First-principles data

formula, space group, method, result
CaLaCuSi3, Fmmm, r2SCAN, root mean square Fermi speed 0.45 ×10⁶ m/s; coupling weighted logarithmic mean phonon energy 20 meV; coupling weighted root mean square phonon energy 24 meV; lambda times mean square phonon energy 230 meV²; phonon energy below which half of lambda lies 19 meV; highest phonon energy 54 meV
Y2Pd2In, P4/mbm, r2SCAN, root mean square Fermi speed 0.45 ×10⁶ m/s; coupling weighted logarithmic mean phonon energy 11 meV; coupling weighted root mean square phonon energy 13 meV; lambda times mean square phonon energy 62 meV²; phonon energy below which half of lambda lies 11 meV; highest phonon energy 22 meV
Co7NiSi16, Fm-3m, r2SCAN, root mean square Fermi speed 0.78 ×10⁶ m/s; states of both spins at Fermi level 0.28 per eV per atom; electron phonon coupling lambda 0.33; transport electron phonon coupling 0.32; phonon energy below which half of the transport coupling lies 34 meV; phonon energy below which half of the resistivity at 77 K lies 19 meV
Ca3Ni4Ga4, I-43m, r2SCAN, root mean square Fermi speed 0.38 ×10⁶ m/s; states of both spins at Fermi level 0.40 per eV per atom; electron phonon coupling lambda 0.26; transport electron phonon coupling 0.27; phonon energy below which half of the transport coupling lies 16 meV; phonon energy below which half of the resistivity at 77 K lies 14 meV